ScHf2Al6 [P6/mmm, No. 191] was studied in r²SCAN, where its partial DOS of Sc 3d states at E_F per eV and Sc atom equals 0.50, its partial DOS of Hf 5d states at E_F per eV and Hf atom equals 0.68 and its partial DOS of Al 3p states at E_F per eV and Al atom equals 0.13.

Within r²SCAN, AgBi2IrO8 [Cmmm, No. 65] is found to have a fractional change in magnetic moment per fractional change in volume of 1.78 and a bulk modulus under hydrostatic loading of 131 GPa.

Within r2SCAN+U shifted to the HSE06 gap, Li2UCl5 [Pmmn] is found to have a refractive index along the a axis at 589 nm of 1.88, a refractive index at 589 nm for light polarized along b of 1.81 and a refractive index along the c axis at 589 nm of 1.77.

InGaSb2(112) (P-4m2) [zincblende (110)] on top of KAuO2(010) (Pmmm) was studied in r2SCAN+rVV10, where its work of separation (WoS) equals 0.278 J/m^2, its minimum atom–atom distance between film and substrate equals 3.41 Å and its interfacial dipole equals 1.37 eV.

Within r²SCAN, Cu6GeWS8 [P63mc, No. 186] (absolute temperature 600 K) is found to have a frequency below which phonons contribute 50% of κ_L of 32 1/cm and a frequency below which phonons contribute 90% of κ_L of 52 1/cm.

Within r²SCAN, V3Mn2Ga2 [R-3m, No. 166] is found to have a bulk modulus of 117 GPa.

LaAl5 [Cmmm, No. 65] was studied in r²SCAN, where its shortest Al–Al bond length equals 2.71 Å and its minimum lanthanum–aluminum bond distance d_min equals 3.11 Å.

Within r2SCAN with HSE06 band edges, Mg incorporated on the Na sublattice in Na2Cu4S3 [C2/m, No. 12] (4i, frac. coords. 0.17 0 0.34, growth conditions minimizing the defect's E_form) (remark: further charges may be stable) is found to have a formation energy at the VBM for charge state +1 of 0.76 eV and a formation energy at the VBM for charge state -1 of 2.17 eV.

V2AgGa [P4/mmm, No. 123] was studied in GGA-PBEsol, where its lowest zone-centre optic mode frequency (negative when imaginary) equals 147.4 1/cm, its 300 K lattice-scattering resistivity in the basal plane equals 22.38 uOhm cm, its e-ph resistivity at 300 K (I ∥ c) equals 42.27 uOhm cm, its electron-phonon coupling constant λ equals 0.485 and its average distance an electron travels between collisions at 300 K equals 3.779 nm.

Within r²SCAN, Np3HfZr2N6 [C2/m] is found to have a magnetization M of 0.00 μ_B/atom.

CuMg3Sn2S8 [Imm2, No. 44] was studied in r²SCAN, where its elastic modulus c44 equals 32.2 GPa, its elastic modulus c55 equals 24.6 GPa and its elastic modulus c66 equals 15.6 GPa.

Within r2SCAN+rVV10, Ta3N5(110) (Cmcm) on top of CdP2(100) (Pna21) is found to have a work of separation (WoS) of 1.02 J/m^2, a minimum atom–atom distance between film and substrate of 2.33 Å and an interfacial dipole of 0.147 eV.

Within HSE, NaTlPdF6 [P42nm, No. 102] is found to have a computed band gap of 3.27 eV.

Within r2SCAN+rVV10, Y2ThUAs4 [P2/m] is found to have a minimum yttrium–arsenic bond distance d_min of 2.90 Å, a minimum uranium–arsenic bond distance d_min of 2.95 Å and a minimum thorium–arsenic bond distance d_min of 2.97 Å.

Within r²SCAN, V3CrIr4 [Cmmm, No. 65] is found to have a wavelength of the reflectance dip of 660 nm and a minimum reflectance of the dip of 59 %.

Cs2RbFeF6 [I4/m, No. 87] (magnetic ordering: ferromagnetic) was studied in r²SCAN, where its maximum site-projected spin moment equals 4.264 μ_B.